Calculated properties

| Crystal | Symmetry | Theory | Remark | Net moment per formula unit [μB] |
|---|---|---|---|---|
| Ca7FePt2O12 | R32, #155 | DFT-r2SCAN | another spin order may be lower | 4.00 |
| In2SnTe | Pmma, #51 | DFT-r2SCAN | - | 0.00 |